First-principles data

Compound & Space group & System & Method & Remark & Result \\
\hline
AlSiSe3 & P-31m, #162 & F incorporated on the Se sublattice (F_{Se}) & r²SCAN+rVV10 with HSE06 band edges & further charges may be stable & zero-phonon transition energy for hole capture by the q = -1 defect 1.29 eV; Franck–Condon relaxation energy on hole trapping by the -1 charge state 0.56 eV; average phonon energy for hole capture in charge state -1 24 meV; lower bound on the Huang–Rhys factor S for hole capture in charge state -1 23.5; classical activation barrier to radiationless hole capture at a centre of charge -1 0.24 eV; emission maximum assuming radiative hole capture by a center of charge -1 0.73 eV \\
NbCu3Te3Se & R3m, #160 & hole transport & HSE06+SOC & - & highest power factor normalised by the relaxation time at room temperature with a Seebeck coefficient of magnitude no less than 100 microvolts per K 2.5 ×10¹⁰ W/(m K² s); highest power factor normalised by the relaxation time at 600 K with a Seebeck coefficient of magnitude no less than 100 microvolts per K 9.3 ×10¹⁰ W/(m K² s) \\